DFT results

formula & symmetry & system & functional & remark & ΔE$_f$(q = +1) with the Fermi energy at the VBM [eV] \\
\hline
In$_6$MoO$_{12}$ & No. 148 & $\mathrm{F_{O}}$ defect, at (0.02, 0.18, 0.88), Wyckoff 18f, defect E$_{form}$ minimized over allowed chemical potentials & r2SCAN with HSE06 band edges & further charges may be stable & -3.18 \\